When Rb$_{2}$KSbF$_{6}$ [R3] is calculated with r2SCAN+SOC, the spin splitting ΔE$_{VB}$ is 3 meV, the spin splitting of the conduction band is 36 meV and the conduction-band spin-splitting coefficient α is 0.22 eV Å.
We ran r2SCAN+SOC on K$_{3}$AuH$_{2}$ [P2$_{1}$/m] and found that its spin splitting ΔE$_{VB}$ is 0.00 meV, its VB spin-splitting coefficient α is 0.00 eV Å, its spin splitting of the conduction band is 0.00 meV and its conduction-band spin-splitting coefficient α is 0.00 eV Å.
We ran r2SCAN+SOC on ordered Mg$_{0.2}$Cd$_{0.8}$O [I4/m] and found that its spin splitting ΔE$_{VB}$ is 0.00 meV, its VB spin-splitting coefficient α is 0.00 eV Å, its spin splitting of the conduction band is 0.00 meV and its conduction-band spin-splitting coefficient α is 0.00 eV Å.
We ran r2SCAN+SOC on SrGe$_{2}$O$_{3}$S$_{2}$ [P2$_{1}$/c] and found that its spin splitting ΔE$_{VB}$ is 0.00 meV, its VB spin-splitting coefficient α is 0.00 eV Å, its spin splitting of the conduction band is 0.00 meV and its conduction-band spin-splitting coefficient α is 0.00 eV Å.
We ran r2SCAN+SOC on RbSrBrCl$_{2}$ [P4/mbm] and found that its spin splitting ΔE$_{VB}$ is 0.00 meV, its VB spin-splitting coefficient α is 0.00 eV Å, its spin splitting of the conduction band is 0.00 meV and its conduction-band spin-splitting coefficient α is 0.00 eV Å.
When Ba$_{2}$PaIrO$_{6}$ [Fm$\bar{3}$m] is calculated with r2SCAN+SOC, the spin splitting ΔE$_{VB}$ is 0.00 meV, the VB spin-splitting coefficient α is 0.00 eV Å, the spin splitting of the conduction band is 0.00 meV and the conduction-band spin-splitting coefficient α is 0.00 eV Å.
We ran r2SCAN+SOC on CaWO$_{4}$ [P2/c] and found that its spin splitting ΔE$_{VB}$ is 0.00 meV, its VB spin-splitting coefficient α is 0.00 eV Å, its spin splitting of the conduction band is 0.00 meV and its conduction-band spin-splitting coefficient α is 0.00 eV Å.
We ran r2SCAN+SOC on Ag$_{2}$HfS$_{3}$ [Cmce] and found that its spin splitting ΔE$_{VB}$ is 0.00 meV, its VB spin-splitting coefficient α is 0.00 eV Å, its spin splitting of the conduction band is 0.00 meV and its conduction-band spin-splitting coefficient α is 0.00 eV Å.
We ran r2SCAN+SOC on ordered Rb$_{0.25}$K$_{0.5}$Na$_{0.25}$I [P2/m] and found that its spin splitting ΔE$_{VB}$ is 0.00 meV, its VB spin-splitting coefficient α is 0.00 eV Å, its spin splitting of the conduction band is 0.00 meV and its conduction-band spin-splitting coefficient α is 0.00 eV Å.
We ran r2SCAN+SOC on BaCd(SO$_{4}$)$_{2}$ [C2/m] and found that its spin splitting ΔE$_{VB}$ is 0.00 meV, its VB spin-splitting coefficient α is 0.00 eV Å, its spin splitting of the conduction band is 0.00 meV and its conduction-band spin-splitting coefficient α is 0.00 eV Å.
When AsHSe$_{2}$ [P$\bar{1}$] is calculated with r2SCAN+SOC, the spin splitting ΔE$_{VB}$ is 0.00 meV, the VB spin-splitting coefficient α is 0.00 eV Å, the spin splitting of the conduction band is 0.00 meV and the conduction-band spin-splitting coefficient α is 0.00 eV Å.
When CsCuScCl5 [C2/c] is calculated with r2SCAN+SOC, the spin splitting ΔE$_{VB}$ is 0.00 meV, the VB spin-splitting coefficient α is 0.00 eV Å, the spin splitting of the conduction band is 0.00 meV and the conduction-band spin-splitting coefficient α is 0.00 eV Å.